Computed values

With r2SCAN meta-GGA, we obtain for Nb2VGeB4 [P-6m2] a volume of the conventional unit cell of 84.56 Å³ and a number of formula units Z of 1. Calculations on cubic YPt₃B [Pm3̄m] with SCAN yield a unit cell volume (Z = 1) of 78.13 Å³. Calculations on tetragonal perovskite potassium niobate with r2SCAN meta-GGA yield a volume of the conventional unit cell of 64.90 Å³, a number of atoms in the cell of 5 and a volume per atom of 12.98 Å³. Calculations on tetragonal Mg₃PtAu₂ [P4/mmm] with HSE06 hybrid DFT yield a unit cell volume (6 atoms) of 101.7 Å³ and a volume per atom of 16.95 Å³.